{"formula": "C12H24Si3", "sg": "Fdd2", "xc": "r2SCAN+rVV10", "volume per atom [Å^3/atom]": 10}
{"formula": "CuPt2S4", "sg": "P2/m", "case": "interstitial H, in the growth that favours it most", "xc": "r2SCAN with HSE06 band edges", "defect formation energy of the +1 charge state for EF at the valence band edge [eV]": 0.51, "defect formation energy of the 0 charge state for EF at the valence band edge [eV]": 1.40, "defect formation energy of the -1 charge state for EF at the valence band edge [eV]": 2.46}
{"formula": "Cu2Al2TeSe3", "sg": "C2", "case": "(110) surface, ending in Se over Al, from the bulk band edges", "xc": "hybrid DFT (HSE06)", "VBM depth below vacuum [eV]": 5.8}
{"formula": "CuPt-ordered GaAs0.5P0.5", "sg": "R3m", "case": "n-type carriers", "xc": "HSE06 + SOC", "S (600 K, doping 1e+18 cm⁻³) [μV/K]": -566, "S (600 K, doping 1e+19 cm⁻³) [μV/K]": -379, "S (600 K, doping 1e+20 cm⁻³) [μV/K]": -222, "S (600 K, doping 1e+21 cm⁻³) [μV/K]": -95}